Simulation summary

[HSE] MoMgBr6 (No. 148) (remark: doubtful): calculated energy gap = 0.77 eV